Compound  Symmetry  Method  Result
Sr₂ZnAs  Amm2, orthorhombic  r2SCAN+rVV10  unit cell volume 229.4 Å³; number of formula units Z 2
NaThReH₆  F4̄3m, cubic  r²SCAN  conventional cell volume (Z = 4) 375.5 Å³
W2Ta  P-3m1  r²SCAN  conventional cell volume 49.36 Å³; number of atoms in the cell 3; volume per atom 16.45 Å³
MgVTeO₆  P3̄1c, trigonal  r²SCAN  volume of the conventional unit cell (Z = 2) 198.5 Å³
Ta₂VSi₂C₅  P3m1, trigonal  OFR2  unit cell volume (Z = 1) 119.8 Å³; volume per atom 11.98 Å³
matlockite-type BaFBr  P4/nmm, tetragonal  optB88-vdW  unit cell volume (6 atoms) 154.3 Å³; volume per atom 25.71 Å³
Ba₅Mg  Cmmm, orthorhombic  r²SCAN  cell volume V (Z = 2) 673.9 Å³
CoNiGa₂  P4/mmm, tetragonal  GGA-PBEsol  unit-cell volume 46.78 Å³; number of formula units Z 1